titanium gallium antimonide (Ti10Ga3Sb3) [P-62m]; r2SCAN; shear modulus 63 GPa; Young's modulus (Y) 162 GPa
B2 RuAl [Pm-3m], Au substituting for Al, 1 in 16; r2SCAN; length of lattice vector a 2.994 Å; mean distance between the dopant and its 8 nearest neighbours 2.615 Å; relative change in mean atomic volume 1.208 %
magnesium hafnium platinum antimonide (MgHfPt2Sb2) [I-42d]; HSE06+SOC; undoped thermopower at 300 K with ∇T along a -64 uV/K; undoped thermopower at 600 K with ∇T along a 2 uV/K; undoped thermopower at 900 K with ∇T along a 37 uV/K; Seebeck coefficient Sc of the undoped material at 300 K -31 uV/K; Seebeck coefficient Sc of the undoped material at 600 K -18 uV/K; Seebeck coefficient Sc of the undoped material at 900 K 9 uV/K
zirconium gallium antimonide (Zr2GaSb3) [P-4m2]; r2SCAN; real permittivity ε′ at 633 nm 12; imaginary part of the relative permittivity at 633 nm 15
calcium lanthanum tin nitride (CaLa2SnN) [P4/mmm]; HSE06; cell volume per atom 25.6 Å³ per atom
AlBN2 [Pmn21], +2% (100) biaxial strain; HSE06+BSE; binding energy of the first direct exciton 0.381 eV; index of refraction at 589 nm (excitons included) 2.237
Bi2Sr2O2Te3 [C2/m]; HISS+SOC (remark: doubtful); conduction-band effective mass 0.25 m0
orthorhombic molybdenum hemicarbide, at T = 600 K; r2SCAN; cubic anharmonic force as a percentage of the harmonic force at classical thermal displacements 19; four-phonon percentage of the total scattering rate of heat-carrying phonons 9; percentage contribution of tunneling to thermal conductivity 1